Simulation summary

r²SCAN gives ScTiRh$_{4}$Al$_{2}$ intermetallic (P4/mmm) a dip position in the reflection spectrum of 500 nm and a reflectance R(λ$_{dip}$) of 33 %. r²SCAN predicts that ReIr$_{3}$ intermetallic (P6$_{3}$/mmc) has a dip position in the reflection spectrum of 690 nm and a reflectance R(λ$_{dip}$) of 56 %. r²SCAN predicts that Ca$_{2}$PdCu$_{3}$Sn$_{4}$ intermetallic (P$\bar{4}$m2) has a dip position in the reflection spectrum of 500 nm and a reflectance R(λ$_{dip}$) of 36 %. r²SCAN predicts that Dy5S7 (C2/m) has a dip position in the reflection spectrum of 610 nm and a reflectance R(λ$_{dip}$) of 14 %. r²SCAN predicts that Zr$_{4}$C$_{2}$BiP (P$\bar{6}$m2) has a dip position in the reflection spectrum of 430 nm and a reflectance R(λ$_{dip}$) of 37 %. r²SCAN gives DyOsB4 (Pbam) a dip position in the reflection spectrum of 700 nm and a reflectance R(λ$_{dip}$) of 37 %.